With r2SCAN, we obtain for PbSnS3 [Pnma] a unit cell volume of 487.8 Å³ and a number of atoms in the cell of 20. Calculations on Fe2ZrSi2 [I4/mmm] with SevenNet-l3i5 (machine-learned potential) yield a conventional cell volume (Z = 2) of 138.2 Å³.